First-principles data

Calculations on cadmium tetraphosphide (CdP₄) (P2₁/c, #14) with an independent-particle absorption spectrum (r2SCAN, shifted to HSE06's gap) yield a computed optical absorption edge minus bandgap of 0.33 eV. Calculations on Tl₃LaO₆ (P2₁/m, #11) (gap: HSE06, wavelength: 589, thickness: 500) with an independent-particle absorption spectrum (r2SCAN, shifted to HSE06's gap) yield a computed optical absorption edge minus bandgap of 0.22 eV, a n(589 nm) of 2.71 and a birefringence Δn at 589 nm of 0.182.